compound  symmetry  system  method  remark  result
In2Ga2BAs5  R3m, rhombohedral  -  OFR2  -  electronic density of states near the Fermi level (within about 0.4 eV) 0.050 states/eV per atom
Sr2Pt4Zn3Al  P-4m2  -  revTPSS  -  electronic density of states near the Fermi level (within about 0.4 eV) 0.332 states/eV per atom
TbAgCu4  F-43m, cubic  Zn-on-Ag substitution, 1 of 4 replaced  HSE06  -  electronic density of states near the Fermi level (within about 0.4 eV) 0.683 states/eV per atom; degree of spin polarisation around EF -48.29 %; net spin magnetization integrated over the cell 24.49 μ_B; maximum spin magnetic moment on a single atom 6.037 μ_B
B2 RuAl  Pm-3m  -  PBEsol  -  electronic density of states near the Fermi level (within about 0.4 eV) 0.769 states/eV per atom
ReWS3Se  P3m1  -  PBEsol  -  electronic density of states near the Fermi level (within about 0.4 eV) 0.498 states/eV per atom; degree of spin polarisation around EF 8.49 %; maximum spin magnetic moment on a single atom 0.249 μ_B
L10 NiFe  -  Sn-on-Ni substitution, dopant: Sn, 12.5%  MS-PBEl  -  electronic density of states near the Fermi level (within about 0.4 eV) 0.571 states/eV per atom; degree of spin polarisation around EF -36.14 %; net spin magnetization integrated over the cell 26.04 μ_B; maximum spin magnetic moment on a single atom 2.713 μ_B
MnCoSb  Fm-3m  Si substituting for Sb (site 1 of 2), 1 in 8  MVS  -  electronic density of states near the Fermi level (within about 0.4 eV) 0.427 states/eV per atom; degree of spin polarisation around EF 15.04 %; net spin magnetization integrated over the cell 31.5 μ_B; maximum spin magnetic moment on a single atom 3.778 μ_B
L12 PdCu3  Pm-3m, cubic  Ta-on-Cu substitution, 1 of 24 replaced  PBEsol  -  electronic density of states near the Fermi level (within about 0.4 eV) 0.316 states/eV per atom
Mn3FeSi4  R3, rhombohedral  neutral Fe-on-Si antisite (next to 1 Fe, 6 Mn and 6 Si), supercell of 32 atoms  LDA  -  electronic density of states near the Fermi level (within about 0.4 eV) 1.026 states/eV per atom; degree of spin polarisation around EF -6.13 %; net spin magnetization integrated over the cell 9.598 μ_B; maximum spin magnetic moment on a single atom 1.774 μ_B
YScAu2Cd2  P4/mmm, tetragonal  (1,1) superlattice  LDA  -  electronic density of states near the Fermi level (within about 0.4 eV) 0.483 states/eV per atom
Ti3IrPdIn3  P-6  Mn substituting for Ti, 1 in 9  HSE06  doubtful: the cells may be in different spin or electronic states, so their differences needn't come from the stated change  electronic density of states near the Fermi level (within about 0.4 eV) 0.411 states/eV per atom; degree of spin polarisation around EF 5.20 %; net spin magnetization integrated over the cell 4.904 μ_B
Zr4Ir4Si3Ge  Pm, monoclinic  ε_[100] = -1.5%, uniaxial  r2SCAN  -  electronic density of states near the Fermi level (within about 0.4 eV) 0.512 states/eV per atom; total energy per atom referenced to zero strain 3.128 meV/atom; σ_uniaxial (tensile > 0) -4.022 GPa
Ta2Au9Ni  P4/mmm, tetragonal  -  vdW-DF-cx  -  electronic density of states near the Fermi level (within about 0.4 eV) 1.110 states/eV per atom
Mn2FeNi9  P-3m1  -  LDA  -  electronic density of states near the Fermi level (within about 0.4 eV) 1.046 states/eV per atom; degree of spin polarisation around EF -1.67 %; maximum spin magnetic moment on a single atom 3.159 μ_B
Ti4AlC2S  P-6m2, hexagonal  -  rev-vdW-DF2  -  electronic density of states near the Fermi level (within about 0.4 eV) 0.346 states/eV per atom
Ag3In  C2/m  Pb substituting for In, 1 in 8  WC  -  electronic density of states near the Fermi level (within about 0.4 eV) 0.311 states/eV per atom
Ir2RhNiAl4  P4mm, tetragonal  neutral Al vacancy (next to 6 Al, 4 Ir and 4 Ni), supercell of 32 atoms  TM  -  electronic density of states near the Fermi level (within about 0.4 eV) 0.272 states/eV per atom
NbTi2Te5Se  Cm, monoclinic  -  r2SCAN+rVV10  -  electronic density of states near the Fermi level (within about 0.4 eV) 0.523 states/eV per atom; mixing enthalpy with respect to C2/m NbTi2Te6 and C2/m NbTi2Se6 0.546 meV/atom
HfCuAl5  P4/mmm, tetragonal  neutral Cu-on-Hf antisite, supercell of 28 atoms  optB88-vdW  -  electronic density of states near the Fermi level (within about 0.4 eV) 0.379 states/eV per atom
Ba4WSnO8  P4/mmm, tetragonal  -  mBEEF  -  electronic density of states near the Fermi level (within about 0.4 eV) 0.210 states/eV per atom
Pt4AlGe3  Pm, monoclinic  -  r2SCAN  -  electronic density of states near the Fermi level (within about 0.4 eV) 0.226 states/eV per atom; polycrystalline shear modulus in the Voigt-Reuss-Hill approximation 68.73 GPa; aggregate Young's modulus Y (VRH) 181.2 GPa; maximum phonon frequency at Γ (simulation cell) 355.0 cm-1; polycrystalline Poisson's ratio ν (Hill average) 0.318; polycrystalline P-wave velocity 4.418 km/s
HfZrSbAs  P3m1, trigonal  -  mBEEF  -  electronic density of states near the Fermi level (within about 0.4 eV) 0.273 states/eV per atom; total energy with respect to the P-6m2-ordered phase 0.799 meV/atom
SrAgO2  P4/mmm, tetragonal  -  PBEsol  doubtful: it relaxed to a cell whose proportions differ from the given one's by over 8%  electronic density of states near the Fermi level (within about 0.4 eV) 0.160 states/eV per atom; polycrystalline shear modulus in the Voigt-Reuss-Hill approximation 52.34 GPa; aggregate Young's modulus Y (VRH) 134.8 GPa; polycrystalline Poisson's ratio ν (Hill average) 0.288; polycrystalline P-wave velocity 5.197 km/s; aggregate shear-wave velocity VS 2.836 km/s
MgHfZn11  P-1, triclinic  -  r2SCAN  -  electronic density of states near the Fermi level (within about 0.4 eV) 0.212 states/eV per atom
NaLaNiCuAs2  P-6m2, hexagonal  (2,2) superlattice  OFR2  -  electronic density of states near the Fermi level (within about 0.4 eV) 0.526 states/eV per atom
Mn2Ga2S5  P-3m1  no spin  LAK  -  electronic density of states near the Fermi level (within about 0.4 eV) 0.344 states/eV per atom
ordered Hf0.5Ti1.5Ga  Pmc2_1, orthorhombic  -  PBEsol  -  electronic density of states near the Fermi level (within about 0.4 eV) 1.159 states/eV per atom; polycrystalline shear modulus in the Voigt-Reuss-Hill approximation 54.59 GPa; aggregate Young's modulus Y (VRH) 143.3 GPa; polycrystalline Poisson's ratio ν (Hill average) 0.313; polycrystalline P-wave velocity 5.162 km/s; aggregate shear-wave velocity VS 2.695 km/s
Mg3Ag2Ga9  C2/m  Cu substituting for Ag, 1 in 4  r2SCAN+SOC  -  electronic density of states near the Fermi level (within about 0.4 eV) 0.262 states/eV per atom
SrMg2InGe  I4mm, tetragonal  neutral Sr vacancy, supercell of 25 atoms  HSE06  -  electronic density of states near the Fermi level (within about 0.4 eV) 0.228 states/eV per atom
BaCuSn  P-6m2, hexagonal  neutral Ba vacancy, supercell of 24 atoms  r2SCAN+SOC  -  electronic density of states near the Fermi level (within about 0.4 eV) 0.729 states/eV per atom
NiAg3In6  P3m1, trigonal  neutral In vacancy (next to 2 Ag, 6 In and 3 Ni), supercell of 30 atoms  WC  -  electronic density of states near the Fermi level (within about 0.4 eV) 0.328 states/eV per atom
Mn2Pd12BiSb  I4/mmm  -  PBEsol  -  electronic density of states near the Fermi level (within about 0.4 eV) 0.668 states/eV per atom; degree of spin polarisation around EF 11.14 %; maximum spin magnetic moment on a single atom 3.884 μ_B; mixing enthalpy with respect to P4/mmm MnPd6Bi and P4/mmm MnPd6Sb 2.190 meV/atom